Simulation summary

Q: What does r2SCAN with HSE06 band edges give for the Mg_Al defect in tetragonal Al4C2SeS (I-4, tetragonal)?
A: The relaxation energy (electron capture at charge 0) is 0.29 eV, the mean phonon energy (electron capture at charge 0) is 55 meV and the lower bound on the Huang Rhys factor (electron capture at charge 0) is 5.3.

Q: What does r2SCAN with HSE06 band edges give for the Ba_Si defect in diamond cubic elemental silicon (Fd-3m, cubic)?
A: The relaxation energy (electron capture at charge +1) is 0.12 eV, the mean phonon energy (electron capture at charge +1) is 39 meV and the lower bound on the Huang Rhys factor (electron capture at charge +1) is 3.1.